{"compound": "Cs4SiTe4", "space_group": "P-43n, #218", "method": "r²SCAN+rVV10", "net spin moment [μ_B/atom]": 0.00}
{"compound": "IrRuTiMg", "space_group": "Imm2, #44", "method": "LAK", "average DOS within approximately ±0.4 eV of the Fermi level [states/eV per atom]": 0.624}
{"compound": "Mg2BN2I", "space_group": "C2/c, #15", "method": "PBEsol", "wavenumber of the lowest-lying optical phonon at the Brillouin zone centre (negative if imaginary) [cm^-1]": 56.39, "orientationally averaged electronic relative permittivity εr,∞": 4.442, "mean long-wavelength refractive index": 2.107}
{"compound": "PdIrMg4Ge2", "space_group": "P-6m2, #187", "system": "neutral vacancy on the Pd sublattice, 32-atom supercell, referenced to the pure elements", "method": "PBEsol", "defect formation energy [eV]": 2.74}
{"compound": "Ca3Sr5Te8", "space_group": "R-3m, #166", "method": "r²SCAN+rVV10", "mean Sr Bader volume [Å³]": 20.3, "mean Ca Bader volume [Å³]": 15.2, "mean Te Bader volume [Å³]": 51.8}
{"compound": "TmLa2Na3Te6", "space_group": "C2/m, #12", "method": "r²SCAN+rVV10 shifted to the HSE06 gap", "long-wavelength index of refraction": 2.59, "ion-clamped dielectric constant": 6.68, "real refractive index (589 nm)": 2.91, "optical birefringence (λ → ∞)": 0.152, "optical anisotropy Δn (589 nm)": 0.254, "photon energy hν at the 1 per micron onset of direct absorption [eV]": 2.75}
{"compound": "YTlGeBr6", "space_group": "P312, #149", "method": "r²SCAN+rVV10", "occupation n_6s per Tl atom": 2.0, "band center ε_6s − E_VBM of occupied Tl states [eV]": -3.66, "occupation n_6p per Tl atom": 0.8, "occupation n_4d per Y atom": 1.7, "occupation n_4s per Ge atom": 2.0, "band center ε_4s − E_VBM of occupied Ge states [eV]": -6.01}
{"compound": "β-Mg2P2O7", "space_group": "C2/m, #12", "method": "HSE06", "density ρ [g/cc]": 3.140, "mean nearest-neighbor separation [Å]": 1.620, "cell length a [Å]": 6.468, "unit cell dimension b [Å]": 8.302, "lattice parameter c [Å]": 4.514, "conventional-cell β [degrees]": 103.8, "lab value": "Mg2P2O7 (monoclinic, P21/c): density = 3.058 g/cm³"}
{"compound": "NbSe3", "space_group": "P21/m, #11", "method": "r²SCAN+D3, Reuss's bound, as under hydrostatic pressure", "bulk elastic modulus [GPa]": 42}
{"compound": "Ca2Pt3O8", "space_group": "R-3m", "system": "Ca on Pt's site, in equilibrium with the phases into which the crystal would decompose", "method": "r²SCAN with HSE06 band edges", "remark": "further charges may be stable", "defect formation energy ΔHD,q (q = -1, EF = EV) [eV]": 3.00, "defect formation energy ΔHD,q (q = -2, EF = EV) [eV]": 4.51}
{"compound": "LaNa2O2 (0001) surface", "space_group": "P-3m1, #164", "method": "r²SCAN+rVV10", "surface formation energy [J/m2]": 0.38}
{"compound": "MgLi2H4", "space_group": "I4/mmm, #139", "method": "PET-OMat-S+D3(BJ) (machine-learned potential)", "wavenumber of the lowest-lying optical phonon at the Brillouin zone centre (negative if imaginary) [cm^-1]": -313.5}
{"compound": "monolayer PtSSe stacked on monolayer HfNI", "method": "r²SCAN+rVV10 with HSE06 band edges", "remark": "this method failed a lab check: barrier for holes", "valence band offset ΔEv (positive if lower in PtSSe) [eV]": 0.719}
{"compound": "SnNi5La", "space_group": "P63/mmc, #194", "method": "r²SCAN", "remark": "metallic, and in good metals electrons carry most of the heat", "B/G ratio": 2.96, "vl [km s⁻¹]": 4.78, "shear wave velocity [km s⁻¹]": 2.30, "average sound velocity [km s⁻¹]": 2.59, "T_Debye [K]": 314, "lower limit of lattice thermal conductivity [W m⁻¹ K⁻¹]": 0.87}
{"compound": "In3BAsSb3", "space_group": "R3m, #160", "method": "r²SCAN+SOC", "formation energy per atom [eV/atom]": 0.06}
{"compound": "Ni2Cl5F3", "space_group": "Cm, #8", "method": "PBEsol", "remark": "not the ground state", "wavenumber of the lowest-lying optical phonon at the Brillouin zone centre (negative if imaginary) [cm^-1]": -163.9}
{"compound": "RhMg5Y", "space_group": "Cmcm, #63", "method": "r²SCAN", "G-modulus [GPa]": 27.6, "modulus of elasticity in tension [GPa]": 70.7, "lateral contraction ratio ν": 0.28, "density ρ [g/cc]": 3.42, "B [GPa]": 53.6, "AU": 1.4}
{"compound": "amorphous Ta60Ba20La10Si10 oxide", "method": "r²SCAN+rVV10", "remark": "a learned potential made the glass; this method failed its lab check; its conductivities tend to be low", "vibrational thermal conductivity at 100 K in the Allen–Feldman model [W m⁻¹ K⁻¹]": 0.316, "vibrational thermal conductivity at 150 K in the Allen–Feldman model [W m⁻¹ K⁻¹]": 0.409, "vibrational thermal conductivity at 200 K in the Allen–Feldman model [W m⁻¹ K⁻¹]": 0.476, "vibrational thermal conductivity at 250 K in the Allen–Feldman model [W m⁻¹ K⁻¹]": 0.526, "vibrational thermal conductivity at 400 K in the Allen–Feldman model [W m⁻¹ K⁻¹]": 0.611, "vibrational thermal conductivity at 500 K in the Allen–Feldman model [W m⁻¹ K⁻¹]": 0.639}
{"compound": "Ba7ScB6O18", "space_group": "R-3, #148", "method": "r²SCAN", "dNN(B–O) [Å]": 1.37, "dNN(Sc–O) [Å]": 2.12, "dNN(Ba–O) [Å]": 2.63}
{"compound": "Ag2SrBaTe2F2", "space_group": "P4mm, #99", "system": "Cd substitutional on Ag, growth conditions giving the lowest defect formation energy", "method": "r²SCAN with HSE06 band edges", "defect formation energy ΔHD,q (q = +1, EF = EV) [eV]": -0.22, "defect formation energy ΔHD,q (q = -1, EF = EV) [eV]": 3.67, "defect formation energy ΔHD,q (q = -2, EF = EV) [eV]": 6.32, "defect formation energy ΔHD,q (q = -3, EF = EV) [eV]": 8.77}
{"compound": "Be3CdSeTe3", "space_group": "Amm2, #38", "method": "HSE06", "formation energy per atom [eV/atom]": -0.54}
{"compound": "GaRh3Ca2Si4", "space_group": "P-4m2, #115", "method": "r²SCAN", "Drude plasma energy ħΩ_p [eV]": 4.69, "root-mean-square Fermi velocity [×10⁵ m/s]": 5.29, "ρ0λ product [×10⁻¹⁶ Ω m²]": 12.4, "ωp,min [eV]": 2.85, "max. plasma freq. [eV]": 5.38, "best-axis ρλ [×10⁻¹⁶ Ω m²]": 9.49}
{"compound": "wurtzite AlN", "space_group": "P63mc, #186", "system": "pair made of a Be substitutional on Al and a Ca substitutional on Al", "method": "HSE06", "binding energy of the complex (energy cost of separating the pair) for Be_Al× + Ca_Al× → (Be_Al-Ca_Al)× [eV]": 0.73, "binding energy of the complex (energy cost of separating the pair) for Be_Al′ + Ca_Al× → (Be_Al-Ca_Al)′ [eV]": 0.65, "binding energy of the complex (energy cost of separating the pair) for Be_Al′ + Ca_Al′ → (Be_Al-Ca_Al)′′ [eV]": -0.42}
{"compound": "Ag2BaSiSe2S2", "space_group": "C2, #5", "method": "r²SCAN+rVV10", "principal EFG component Vzz at the Ag site [×10²¹ V/m²]": -12.0, "asymmetry parameter of the electric field gradient at Ag": 0.69, "principal EFG component Vzz at the Ba site [×10²¹ V/m²]": -3.69, "asymmetry parameter of the electric field gradient at Ba": 0.42, "Ba NQCC (absolute value) [MHz]": 21.0, "highest nuclear quadrupole resonance frequency of barium [MHz]": 10.8}